Within r2SCAN+rVV10, Ta3SiTe6 (space group Pnma) is found to have a volume of the conventional unit cell (Z = 4) of 1042 Å³ and a volume per atom of 26.04 Å³. Within PET-OMat-S (machine-learned potential), CrVAs₂ (space group No. 26) is found to have a volume of the unit cell (8 atoms) of 123.0 Å³. Within PBEsol, AlMn₃Pt₄ (space group No. 229) (remark: not the ground state) is found to have a unit-cell volume of 231.5 Å³ and a number of formula units Z of 2. Within r2SCAN, anti-CdCl2-type Cs2O (space group R-3m) is found to have a unit cell volume (hexagonal axes, Z = 3) of 309.1 Å³. In₂AgAsTe₂ (space group No. 119) was studied in r2SCAN+SOC, where its unit cell volume (Z = 2) equals 385.4 Å³. Er2NiSb2 (space group R3m) was studied in PBEsol, where its conventional cell volume (hexagonal axes, 15 atoms) equals 350.4 Å³. Within r2SCAN, SnRhLa₃ (space group No. 62) is found to have a unit-cell volume (20 atoms) of 655.8 Å³ and a volume per atom of 32.79 Å³. Within r2SCAN, Co₂TaScSb₂ (space group No. 122) is found to have a unit cell volume (Z = 4) of 425.5 Å³. Within r2SCAN+rVV10, BaTlCl₅ (space group No. 15) is found to have a cell volume of 759.6 Å³ and a number of formula units Z of 4. WHfC (space group No. 156) was studied in PBE, where its unit cell volume equals 42.44 Å³, its number of formula units Z equals 1 and its volume per atom equals 14.15 Å³. Within PBEsol, olivine-type calcium thiosilicate is found to have a volume of the unit cell (Z = 4) of 675.1 Å³ and a volume per atom of 24.11 Å³. Within r2SCAN, ErRbTe₄ (space group No. 125) is found to have a unit cell volume (Z = 2) of 426.0 Å³. AuGaSe2 (space group P3m1) was studied in PBE+D3(BJ), where its unit-cell volume (Z = 1) equals 92.79 Å³. In₃AuBa₂ (space group No. 8) was studied in r2SCAN, where its unit cell volume (Z = 2) equals 373.7 Å³. HfTi3Mo2C4N2 (space group C2) was studied in r2SCAN, where its unit-cell volume (24 atoms) equals 249.9 Å³. strontium stannate (space group No. 148) was studied in r2SCAN+D3(BJ)-ATM, where its unit cell volume (hexagonal axes, Z = 6) equals 438.1 Å³. Within rev-vdW-DF2, TiNbZn2 (space group P4/mmm) is found to have a volume of the unit cell of 62.49 Å³, a number of atoms in the cell of 4 and a volume per atom of 15.62 Å³. Within LDA, TiMg₂SiO₆ (space group No. 146) is found to have a conventional cell volume (hexagonal axes, 30 atoms) of 276.5 Å³. KFrI₂ (space group No. 166) was studied in r2SCAN+rVV10, where its volume of the conventional unit cell (hexagonal axes, Z = 3) equals 608.5 Å³ and its volume per atom equals 50.71 Å³. Within r2SCAN, Cu₂Nb₂B (space group No. 6) is found to have a volume of the conventional unit cell of 902.3 Å³ and a number of formula units Z of 14. Within r2SCAN+U, Na4UMo4O16 (space group I41/a) is found to have a volume of the unit cell of 1514 Å³ and a number of formula units Z of 4. Within PBEsol, Mg2LaCu2 (space group I4/mmm) is found to have a unit cell volume (10 atoms) of 204.6 Å³. TaVGe₄ (space group No. 12) was studied in r2SCAN+SOC, where its cell volume (12 atoms) equals 183.9 Å³. Within PET-OMAD-S (machine-learned potential), TaZrMoP3 (space group R3) is found to have a unit cell volume (hexagonal axes, 18 atoms) of 283.9 Å³. Zr3N4 (space group I-43d) was studied in r2SCAN+rVV10, where its volume of the unit cell (28 atoms) equals 441.1 Å³. Within PBEsol, WZn₂O₄ (space group No. 15) is found to have a unit-cell volume (Z = 4) of 371.2 Å³ and a volume per atom of 13.26 Å³. BeZn3Te4 (space group P3m1) was studied in SevenNet-0 (machine-learned potential), where its volume of the unit cell (8 atoms) equals 222.7 Å³ and its volume per atom equals 27.83 Å³. FeRb₂Si₃O₉ (space group No. 2) was studied in r2SCAN+U, where its unit cell volume (30 atoms) equals 404.4 Å³. LaAuO₂ (space group No. 166) was studied in WC, where its unit cell volume (hexagonal axes) equals 230.1 Å³ and its number of formula units Z equals 3. LiReO4 (space group P63mc) was studied in r2SCANh, where its unit cell volume equals 298.6 Å³ and its number of formula units Z equals 2. Ga₄ZnIr₃ (space group No. 118) was studied in r2SCAN, where its unit cell volume equals 481.3 Å³ and its number of atoms in the cell equals 32. Within PBEsol, Ni₃Cu₅ (space group No. 65) is found to have a unit cell volume (16 atoms) of 174.7 Å³ and a volume per atom of 10.92 Å³.